Simulation summary

SrLa3MgAlO8 in Amm2, orthorhombic | r2SCAN meta-GGA | magnetic moment 0.00 μB per formula unit
EuPtH6 in R-3m, rhombohedral | r2SCAN meta-GGA | total magnetic moment per formula unit 7.00 μB
Pb3HgRu4O14 in R-3m, rhombohedral | GGA-PBEsol (remark: the magnetic order is undecided) | magnetic moment 0.99 μB/formula unit
BiAuHfTe4 in P-3m1, trigonal | r2SCAN+rVV10 | net magnetic moment 0.00 μB/formula unit
L12 TiCo3 | SCAN (remark: doubtful) | net magnetic moment 2.82 μB per formula unit
HgNi2S2 in I4/mmm, tetragonal | GGA-PBE | magnetic moment per formula unit 0.00 μB
CaLaTa4N8 in Amm2 | r2SCAN meta-GGA | net magnetic moment 0.00 μB/formula unit
TiIrCo4 in F-43m | revTPSS (remark: doubtful) | net magnetic moment 6.25 μB per formula unit
Mn2FeCo in P4/mmm, tetragonal | GGA-PBEsol (remark: other calculations of this phase find no net moment) | magnetic moment 6.98 μB per formula unit
HfTi2Li3 in P4/mmm, tetragonal | DFT-LDA | magnetic moment per formula unit 0.00 μB
Ba2CuWO6 in I4/mmm, tetragonal | r2SCAN meta-GGA | net magnetic moment 0.00 μB/formula unit
Heusler Cu2TiIn in Fm-3m | r2SCAN meta-GGA | magnetic moment 0.00 μB/formula unit
Fe2Ni3Cu in P4/mmm, tetragonal | r2SCAN meta-GGA (remark: another spin order may be lower) | total magnetic moment per formula unit 7.55 μB
MoCr2PtN in P4/mmm, tetragonal | r2SCAN meta-GGA | net magnetic moment 0.00 μB/formula unit
Ba2(BH4)P in R3m, rhombohedral | r2SCAN meta-GGA | magnetic moment 0.00 μB/formula unit
CoCu3AgCd3 in P4mm, tetragonal | GGA-PBE (remark: not the ground state) | net magnetic moment 1.36 μB per formula unit
stishovite (silicon(IV) oxide) in P42/mnm, tetragonal | r2SCAN+D4 | net moment 0.00 μB/formula unit
MgZn2Al2Ge2 in P-3m1, trigonal | GGA-PBEsol | net magnetic moment 0.00 μB/formula unit
MnPd4Pt in C2/m, monoclinic | r2SCAN+rVV10 (remark: not the ground state) | total spin moment 5.51 μB per formula unit
FeGeF6 in P-1, triclinic | r2SCAN+U | total spin moment 0.00 μB per formula unit
FeAg in P4/mmm, tetragonal | r2SCAN meta-GGA | magnetic moment 3.0 μB/formula unit
Ba2ZnV2O8 in P21/c, monoclinic | r2SCAN meta-GGA | magnetic moment 0.00 μB per formula unit
InThTe in P4/nmm, tetragonal | r2SCAN meta-GGA | total magnetic moment per formula unit 0.00 μB
MgZnTa2Nb2O12 in Cm, monoclinic | r2SCAN meta-GGA | net magnetic moment 0.00 μB/formula unit
Ba(CN)2 in Pnma | r2SCAN meta-GGA | total magnetic moment 0.00 μB per formula unit
CaTi2S4 in I41/amd, tetragonal | GGA-PBEsol (remark: another spin order may be lower) | net moment per formula unit 1.61 μB
FeMnPtAu5 in Pmm2, orthorhombic | MS-PBEl (remark: another spin order may be lower) | magnetic moment per formula unit 7.55 μB
Nb2Mo2C3 in C2/m, monoclinic | r2SCAN meta-GGA | total magnetic moment per formula unit 0.00 μB
CePt in Cmcm, orthorhombic | SCAN (remark: in its own antiferromagnetic order) | total magnetic moment 0.00 μB per formula unit
Na2FeBr4 in Cmmm, orthorhombic | HSE06 hybrid DFT (remark: other calculations of this phase find no net moment) | net moment per formula unit 4.00 μB
ScMn2Si2 in I4/mmm | HSE06 hybrid DFT (remark: other calculations of this phase find no net moment) | total magnetic moment 7.67 μB per formula unit
half-Heusler ScPtSb in F-43m, cubic | r2SCAN meta-GGA | net magnetic moment 0.00 μB/formula unit